Computed values

According to PBEsol, Pt7Ni2 (space group P-31m) has a unit-cell volume (9 atoms) of 127.7 Å³. According to bond-order (force field), zincblende cadmium selenide has a conventional cell volume (8 atoms) of 220.8 Å³. According to SG4, Mg5CdLa8Ge2 (space group I4/mmm) has a volume of the conventional unit cell of 912.1 Å³ and a number of formula units Z of 2. At the PBEsol level, Hf2TiVO8 (space group C222) shows a volume of the unit cell of 297.3 Å³ and a number of atoms in the cell of 24. According to MACE-MPA-0 (machine-learned potential), CuInPI (space group R3m) has a cell volume V (hexagonal axes) of 331.1 Å³, a number of formula units Z of 3 and a volume per atom of 27.59 Å³. According to r2SCAN, Ca3AlP3 (space group Cmce) has a volume of the unit cell of 1310 Å³ and a number of formula units Z of 8. According to PET-OMat-S (machine-learned potential), CoMn8 (space group I4/mmm) (remark: not the ground state) has a cell volume V of 200.5 Å³, a number of atoms in the cell of 18 and a volume per atom of 11.14 Å³. At the TM level, InAl4SbAs4 (space group Imm2) shows a cell volume V (20 atoms) of 496.6 Å³.